Computed values

| compound | space group | case | theory | remark | result |
|---|---|---|---|---|---|
| HfO<sub>0.148</sub>Se<sub>1.852</sub> | P-3m1 | chemically disordered alloy | HSE06 | The cell didn't keep the structure that is given, since its atoms moved up to 0.9 Å from their sites, so its values are those of a distorted form | calculated band gap 1.31 eV |
| LaAgOTe | P4/nmm | F<sub>Te</sub> center | r2SCAN with HSE06 band edges | further charges may be stable | transition level above valence band (+1/0) 0.83 eV; transition level below conduction band (+1/0) 1.57 eV; transition level above valence band (0/-1) 0.85 eV; transition level below conduction band (0/-1) 1.55 eV; transition level above valence band (-1/-3) 1.98 eV; transition level below conduction band (-1/-3) 0.41 eV |
| YCu<sub>3</sub>As<sub>2</sub> | P-3m1 | - | WC | - | calculated band gap 0.00 eV |
| C11H18Cl3N2NbO2 | P-1 | - | r2SCAN+rVV10 | - | mean Bader charge (N) -0.74 e; mean Bader charge (H) 0.07 e; mean Bader charge (Nb) 2.36 e; mean Bader charge (C) 0.20 e; mean Bader charge (O) -1.14 e; mean Bader charge (Cl) -0.64 e |
| TaTe<sub>2</sub> (tantalum ditelluride) | C2/m | - | r2SCAN+rVV10 | - | interband onset 0.37 eV; sunlight absorbed by an opaque piece 59 %; daylight through a 10 nm film 36 %; width of hyperbolic range 0.00 eV; mean interband ε2 from 800 to 2500 nm 13 |
| Y<sub>3</sub>CuSiS<sub>7</sub> | P6<sub>3</sub> | - | r2SCAN shifted to the HSE06 gap | - | refractive index at 589 nm (across c) 2.73; refractive index at 589 nm (along c) 2.64 |
| Fe4Co3Pd | I41/amd | (110) surface, 10.2 Å film | r2SCAN | - | density of states within about 0.2 eV of the Fermi level 0.588 states/eV per atom; spin polarisation near the Fermi level -49.95 %; largest spin moment on one atom 3.291 μB |
| SrCaHf<sub>2</sub>O<sub>6</sub> | Imm2 | hole carriers | HSE06 + SOC | - | Seebeck coefficient at 300 K (doping 1e+18 per cm³) 627 μV/K; Seebeck coefficient at 300 K (doping 1e+19 per cm³) 433 μV/K; Seebeck coefficient at 300 K (doping 1e+20 per cm³) 261 μV/K; Seebeck coefficient at 300 K (doping 1e+21 per cm³) 128 μV/K |